{"compound": "NbVB2", "space_group": "#109", "method": "PET-OMat-S (machine-learned potential)", "energy of mixing from VB and NbB in the I41/amd structure [meV/atom]": 55.23}